Computed values

compound & symmetry & case & method & remark & result \\
\hline
amorphous In₂O₃ & - & interstitial C (Cᵢ), mean over sites & HSE & this method missed its lab check; a learned potential made the glass; only 2 of 5 sites gave a value & vertical level position in the gap measured from E_V, charge change +2 to +3 -0.46 eV; vertical charge transition level below the CBM, charge +2 to +3 2.46 eV; vertical level position in the gap measured from E_V, charge change -2 to -1 1.98 eV; vertical charge transition level below the CBM, charge -2 to -1 0.17 eV \\
monoclinic Sr₂AgGe & P2₁/m & - & r²SCAN & - & V_zz(Ag) 15.8 ×10²¹ V/m²; Ag quadrupolar asymmetry parameter η_Q 0.83; V_zz(Ge) 4.37 ×10²¹ V/m²; Ge quadrupolar asymmetry parameter η_Q 0.79; modulus of the germanium nuclear quadrupole coupling e²Qq/h 20.7 MHz; highest nuclear quadrupole resonance frequency of germanium 3.27 MHz \\
Ba2YZrO6 & Fm-3m & - & HSE & - & computed energy gap for one spin direction 6.04 eV \\
monoclinic Cs₂PbCeSe₄ & P2/m & - & r²SCAN+rVV10 & - & shortest Ce–Se bond length 2.83 Å; shortest Pb–Se bond length 3.07 Å; shortest Cs–Se bond length 3.52 Å \\
monoclinic Si₂SeS₃ & Cm & S-on-Se antisite (S_Se), in the growth that favours it most & r²SCAN+rVV10 with HSE06 band edges & - & midgap formation energy -0.03 eV \\
LaY5As6 & C2/m & -1% biaxial strain in the (010) plane & GGA-PBEsol & - & volume 24.2 A^3/atom \\
RbAgMnSe2 & Cmme & - & r²SCAN+rVV10 & - & V_zz(Rb) 1.19 ×10²¹ V/m²; Rb quadrupolar asymmetry parameter η_Q 0.01; modulus of the rubidium nuclear quadrupole coupling e²Qq/h 3.84 MHz; highest nuclear quadrupole resonance frequency of rubidium 1.92 MHz; V_zz(Ag) -19.2 ×10²¹ V/m²; Ag quadrupolar asymmetry parameter η_Q 0.38 \\
(401̄) monoclinic TiGeTe₆ surface & C2/m & top layer Te, then half a layer of Te, Te, half a layer of Te and Te, from the bulk band edges & r²SCAN+rVV10 & - & conduction band minimum below the vacuum level 4.53 eV \\
triclinic C₁₁H₁₁NO₄S & P1̄ & - & r²SCAN+rVV10 & - & modulus of the sulfur nuclear quadrupole coupling e²Qq/h 5.89 MHz; highest nuclear quadrupole resonance frequency of sulfur 2.95 MHz \\
Ir5Al4Ge & P4/mmm & +1% uniaxial strain along [110] & GGA-PBEsol & - & lowest zone-centre optic mode frequency (negative when imaginary) 30.20 1/cm \\
orthorhombic FeB₂ & Pmmn & - & r²SCAN & - & elastic modulus c11 402 GPa; elastic modulus c12 221 GPa; elastic modulus c13 122 GPa; elastic modulus c22 505 GPa; elastic modulus c23 91.9 GPa; elastic modulus c33 749 GPa \\
monoclinic TiTa₃NbC₅ & Cm & - & HSE & - & density of states within about 0.4 eV of the Fermi energy 0.234 states/eV per atom \\